Computed values

β-Ge3N4 (space group P63/m) by PBE+D3(BJ) -> unit cell volume 177.0 Å³, number of atoms in the cell 14
orthorhombic Ge2SeS (space group Pmc21) by DFT-LDA (remark: doubtful: it relaxed to a cell whose proportions differ from the given one's by over 8%) -> unit cell volume 161.3 Å³, number of formula units Z 2
orthorhombic NbSi (space group Cmmm) by MACE-MPA-0 (machine-learned potential) -> unit cell volume 63.25 Å³, number of formula units Z 2
trigonal YLaO3 (space group P3m1) by GGA-PBE -> unit cell volume (Z = 1) 76.04 Å³